Q: What does r2SCAN+rVV10 give for Cs5Pb2S4 [C2/m, no. 12]?
A: The Re εr at 633 nm wavelength is 4.4 and the imaginary part of the dielectric function at 633 nm is 2.2.

Task: estimate the r2SCAN+U result for Li2CuNiF6 [P2_1/c, no. 14].
Answer: E_f -2.5 eV atom⁻¹

Q: What does HSE06+SOC give for Sr5As4 [Cmce, no. 64]?
A: The intrinsic electrical conductivity in the a direction divided by the relaxation time at 600 K is 4.6e-05 ×10¹⁸ per Ω m s, the intrinsic electrical conductivity in the a direction divided by the relaxation time at 900 K is 0.0016 ×10¹⁸ per Ω m s, the undoped conductivity σ along lattice vector b divided by scattering time τ at 600 K is 0.00078 ×10¹⁸ per Ω m s, the undoped conductivity σ along lattice vector b divided by scattering time τ at 900 K is 0.035 ×10¹⁸ per Ω m s, the intrinsic electrical conductivity in the c direction divided by the relaxation time at 600 K is 0.0012 ×10¹⁸ per Ω m s and the intrinsic electrical conductivity in the c direction divided by the relaxation time at 900 K is 0.051 ×10¹⁸ per Ω m s.

Q: What does r2SCAN+rVV10 give for CsInH [R-3m, no. 166]?
A: The E_f is -0.3 eV atom⁻¹.

Q: What does r2SCAN+U give for NiTa2O6 [P4_2/mnm, no. 136] (at T = 600 K)?
A: The κL,a is 3.2 W/m-K, the b-direction phonon thermal conductivity kph is 3.2 W/m-K and the LTC along the c-axis is 3.1 W/m-K.

Q: What does DFT (r2SCAN) give for Zr4NbZn3 [P4/mmm, no. 123]?
A: The second-order elastic constant C11 is 137 GPa, the second-order elastic constant C12 is 118 GPa, the second-order elastic constant C13 is 94.1 GPa, the second-order elastic constant C33 is 131 GPa, the second-order elastic constant C44 is 63.3 GPa and the second-order elastic constant C66 is 65.7 GPa.

Task: estimate the DFT (r2SCAN) result for Ti replacing vanadium (Ti_V) (next to 3 F and 3 O) in V4O3F5 [Imm2, no. 44] (1 out of 12).
Answer: total magnetic moment per cell 26 μB and largest atomic spin magnetic moment 2.050 μB

Q: What does r2SCAN+rVV10 give for CaAu2GeS4 [I222, no. 23]?
A: The hole effective mass along the b axis is 0.37 mₑ, the hole effective mass along c is 0.48 mₑ and the effective mass of holes in the a direction is 1.7 mₑ.